We ran r²SCAN on Zn₄Mg₄Ca₃ [Immm, No. 71] and found that its permittivity at 633 nm (ε1) is -12 and its permittivity at 633 nm (ε2) is 16.
When Ti₂Tl₅Cl₁₂ [C2, No. 5] is calculated with r2SCAN+U+rVV10, the computed least direct gap is 0.58 eV and the computed band gap with spin-orbit coupling is 0.58 eV.
We ran r2SCAN and HSE06 on Cu(NO3)2 [Pmn21] and found that its highest polar longitudinal frequency is 1548 cm-1.
We ran r²SCAN on CdSe (0001) contacted by Sb and found that its interface energy is 0.38 J/m².
We ran r2SCAN with HSE06 band edges on β-Ga₂O₃ (100) contacted by Pd₃Sn (remark: this method failed its lab check) and found that its electron barrier is 0.50 eV and its hole barrier is 3.69 eV.
We ran r²SCAN on Bi₂O₅S [P1, No. 1] and found that its electrons per atom (filled shells, O 2p) is 4.9 and its band centre from the valence band top (filled shells, O 2p) is -3.54 eV.
We ran mBEEF on ReMo₂SSe₅ [Cm, No. 8] ((001) biaxial strain, ε = -2.4%) and found that its density of states within about 0.2 eV of the Fermi level is 0.432 states/eV per atom.
We ran r²SCAN on Ag3Sn [Pm-3m] and found that its bulk modulus is 88 GPa.
When ZnO (0001̄) contacted by ZrRuSi is calculated with r²SCAN, the interface energy is -2.34 J/m².
We ran r²SCAN on GaNi₄Mn₃ [I4/mmm, No. 139] (remark: metallic, and in good metals electrons carry most of the heat) and found that its bulk over shear modulus is 2.34, its longitudinal sound speed is 5.55 km/s, its transverse sound speed is 2.89 km/s, its mean sound speed is 3.24 km/s, its Debye temperature is 419 K and its minimum lattice thermal conductivity is 1.2 W/(m K).
When Co (100) (Fm3̄m) grown on CaSO₄ (010) (Cmcm) is calculated with r2SCAN+rVV10 (remark: this method failed a lab check: work of separation), the work of separation is 0.49 J/m².
We ran r2SCAN+U on Ni₆Bi₂O₉ [P3̄, No. 147] and found that its volume is 13.5 Å³ per atom.
We ran r²SCAN on gamma-Mg₂GeO₄ and found that its rms displacement along one axis at 298 K (Mg) is 0.065 Å, its rms displacement along one axis at 298 K (Ge) is 0.053 Å and its rms displacement along one axis at 298 K (O) is 0.065 Å.
When the (100) face of CSi₇ [C2/m, No. 12] (7.5 Å slab) is calculated with GGA-PBEsol, the density of states within about 0.2 eV of the Fermi level is 0.316 states/eV per atom.
We ran r²SCAN on Ga₇Co₅Sc [Imm2, No. 44] and found that its log moment slope with log volume is 1.45 and its hydrostatic bulk modulus is 136 GPa.
When SnRh₄Sc₅ [P4/mmm, No. 123] is calculated with r²SCAN, the states at the Fermi level per eV per atom of its element (Sc 3d) is 0.29, the states at the Fermi level per eV per atom of its element (Rh 4d) is 0.16, the states at the Fermi level per eV per atom of its element (Sn 5s) is 0.042 and the states at the Fermi level per eV per atom of its element (Sn 5p) is 0.20.